## Ge4Te3Se (space group R3m), neutral Te vacancy, Te-rich
r²SCAN+rVV10 results
ΔM_net: 0.0 Bohr magnetons

## HgCd2Se3 (space group Cc), neutral Cd vacancy, site 4a at 0.5 0.08 0.5, Cd-rich
r²SCAN+rVV10 results
ΔM_net: 0.0 Bohr magnetons

## Co3(BO3)2 (space group Pnnm), neutral B vacancy, B-rich
r²SCAN+U results
ΔM_net: 1 Bohr magnetons

## shannonite (dilead oxide carbonate), neutral carbon vacancy, C-rich regime
r²SCAN results
ΔM_net: 0.0 Bohr magnetons

## Al4C2SeS (space group I-4), neutral C vacancy, site 2a at 0 0 0, C-rich
r²SCAN results
ΔM_net: 0.0 Bohr magnetons

## monoclinic MgFeF4 (space group C2/c, no. 15), neutral fluorine vacancy, Wyckoff position 8f (0.18, 0.2, 0.18), in the F-rich limit
r²SCAN+U results
ΔM_net: 1 Bohr magnetons

## rhombohedral SrRu2O8 (space group R-3, no. 148), neutral oxygen vacancy, Wyckoff position 18f (0.06, 0.26, 0.61), in the O-rich limit
r²SCAN results
ΔM_net: 2 Bohr magnetons

## CrVMoO7 (space group P-1), neutral Mo vacancy, Mo-rich
r²SCAN+U results
ΔM_net: 0.0 Bohr magnetons